Co$_{2}$Mn$_{2}$VO$_{10}$P in C2 | r2SCAN+U | total spin moment per formula unit: 0.00 μB
iron titanium oxide (Fe$_{6}$Ti$_{4}$O$_{15}$) in P-1 | r2SCAN+U | total spin moment: 0.00 μB per formula unit
barium lanthanum nickel oxide (BaLa$_{2}$Ni$_{2}$O$_{7}$) in I4/mmm | DFT-r2SCAN (remark: other calculations of this phase find no net moment) | total spin moment per formula unit: 1.99 μB
lanthanum magnesium oxide (La$_{2}$MgO$_{4}$) in P4$_{2}$/ncm | DFT-r2SCAN | total magnetic moment per formula unit: 0.00 μB